Calculated properties

| Compound | Symmetry | Case | Functional | Result |
|---|---|---|---|---|
| Sr3Ga4O9 | P-1, no. 2 | at 600 K | r2SCAN meta-GGA | phonon frequency below which 50% of the heat is carried 41 cm-1; phonon frequency below which 90% of the heat is carried 176 cm-1 |
| SrPtGe3 | I4mm, no. 107 | - | PBEsol + SOC | ħω_ph at 50% of cumulative ρ(77 K) 12 meV |